At the DFT (PBEsol) level, rock-salt HgTe (space group Fm$\bar{3}$m) shows a volume of the unit cell (Z = 4) of 216.1 Å³ and a volume per atom of 27.01 Å³.